formula & symmetry & theory & result \\
\hline
Mg$_2$ZnAl & Amm2 & DFT (r2SCAN) & shear modulus G 28.2 GPa; elastic modulus (E) 72.4 GPa; negative ratio of transverse to axial strain 0.29; mass per unit volume 3.14 g/cm3; incompressibility K 54.3 GPa; universal elastic anisotropy index 0.76 \\
Mn$_7$P$_4$ & P$\bar{6}$m2 & DFT (r2SCAN) & shear modulus G 79.8 GPa; elastic modulus (E) 197 GPa; negative ratio of transverse to axial strain 0.23; mass per unit volume 6.11 g/cm3; incompressibility K 122 GPa; universal elastic anisotropy index 0.08 \\
copper(III) fluoride & Im$\bar{3}$ & DFT (r2SCAN) & shear modulus G 45.4 GPa; elastic modulus (E) 110 GPa; negative ratio of transverse to axial strain 0.21; mass per unit volume 4.29 g/cm3; incompressibility K 62.2 GPa; universal elastic anisotropy index 1.8 \\
Cu$_2$MgSiSe$_2$S$_2$ & C2 & DFT (r2SCAN) & shear modulus G 29.1 GPa; elastic modulus (E) 77.1 GPa; negative ratio of transverse to axial strain 0.33; mass per unit volume 4.13 g/cm3; incompressibility K 73.3 GPa; universal elastic anisotropy index 0.77 \\
lutetium cobaltite perovskite & Pnma & DFT (r2SCAN) & shear modulus G 114 GPa; elastic modulus (E) 294 GPa \\
Sm4Fe3B6 & C2/m & DFT (r2SCAN) & shear modulus G 44.0 GPa; elastic modulus (E) 115 GPa; negative ratio of transverse to axial strain 0.30; mass per unit volume 7.40 g/cm3; incompressibility K 91.6 GPa; universal elastic anisotropy index 12 \\
Ba$_2$MnUO$_6$ & Fm$\bar{3}$m & r2SCAN+U & shear modulus G 55.3 GPa; elastic modulus (E) 143 GPa; negative ratio of transverse to axial strain 0.29; mass per unit volume 7.22 g/cm3; incompressibility K 115 GPa; universal elastic anisotropy index 0.04 \\
C$_7$H$_{11}$NO$_8$Sr & P$\bar{1}$ & r2SCAN+rVV10 & shear modulus G 12.9 GPa; elastic modulus (E) 34.2 GPa; negative ratio of transverse to axial strain 0.32; mass per unit volume 2.12 g/cm3; incompressibility K 27.5 GPa; universal elastic anisotropy index 5.7 \\
cubic Pb$_2$MgTeO$_6$ & - & DFT (r2SCAN) & shear modulus G 71.7 GPa; elastic modulus (E) 183 GPa; negative ratio of transverse to axial strain 0.28; mass per unit volume 8.64 g/cm3; incompressibility K 136 GPa; universal elastic anisotropy index 0.04 \\
Ba$_3$Bi$_2$O & Pbam & r2SCAN+rVV10 & shear modulus G 19.4 GPa; elastic modulus (E) 48.4 GPa; negative ratio of transverse to axial strain 0.25; mass per unit volume 6.69 g/cm3; incompressibility K 32.2 GPa; universal elastic anisotropy index 0.15 \\
Nb$_4$WMo & Cmmm & DFT (r2SCAN) & shear modulus G 48.7 GPa; elastic modulus (E) 135 GPa; negative ratio of transverse to axial strain 0.39; mass per unit volume 10.5 g/cm3; incompressibility K 207 GPa; universal elastic anisotropy index 1.4 \\
MnFeSn & Cmcm & DFT (r2SCAN) & shear modulus G 54.8 GPa; elastic modulus (E) 139 GPa; negative ratio of transverse to axial strain 0.27; mass per unit volume 7.95 g/cm3; incompressibility K 97.9 GPa; universal elastic anisotropy index 0.49 \\
C₂H₁₀CeCl₃O₃ & P-1, No. 2 & r2SCAN+rVV10 & shear modulus G 7.5 GPa; elastic modulus (E) 19.8 GPa; negative ratio of transverse to axial strain 0.32; mass per unit volume 2.42 g/cm3; incompressibility K 16.5 GPa; universal elastic anisotropy index 4.0 \\
Zr4AgAuC2 & Amm2 & DFT (r2SCAN) & shear modulus G 61.8 GPa; elastic modulus (E) 163 GPa; negative ratio of transverse to axial strain 0.32; mass per unit volume 8.61 g/cm3; incompressibility K 152 GPa; universal elastic anisotropy index 1.2 \\
TiW$_7$ & P4/mmm & DFT (r2SCAN) & shear modulus G 134 GPa; elastic modulus (E) 348 GPa \\
Hg2Sb2O7 & C2/c & DFT (r2SCAN) & shear modulus G 71 GPa; elastic modulus (E) 187 GPa \\